Zr3Fe [Cmcm] by GGA-PBEsol => unit cell volume (Z = 4) 306.1 Å³
YBiV2O8 [I-4m2] by vdW-DF3-opt2 => unit cell volume 333.4 Å³, number of formula units Z 2
Pb2MgSn2Se5 [R-3m] by GGA-PBEsol => unit cell volume (hexagonal axes, Z = 3) 782.8 Å³, volume per atom 26.09 Å³
LuPO4 [P4/nbm] by r²SCAN => unit cell volume (12 atoms) 125.3 Å³